Simulation summary

When lithium niobium oxide (Li3NbO4) [I4/mmm, No. 139] (biaxial ε∥ = +0.75%, (110) plane) is calculated with r2SCAN meta-GGA, the strain component in the direction normal to (110) is -0.340 %. We ran r2SCAN meta-GGA on K2MgGeSe4 [I-42m, No. 121] (biaxial ε∥ = +3.6%, (110) plane) and found that its strain component in the direction normal to (110) is -2.313 %.